DFT results

Compound; Symmetry; Functional; N(EF) [per eV per atom]
Y7Mg2Co2; Imm2; DFT-r2SCAN; 0.74